First-principles data

chromium molybdenum phosphide (CrMoP2) (space group P-6m2), P-6m2 atomic arrangement with 19% mixed pairs; rev-vdW-DF2 (remark: doubtful: it includes the strain energy of another functional's geometry); energy relative to the P-6m2 order with 12% unlike pairs: -0.483 meV/atom